When hexagonal SrHOBr [P6_3mc, No. 186] is calculated with mBEEF, the theoretical band gap is 5.61 eV.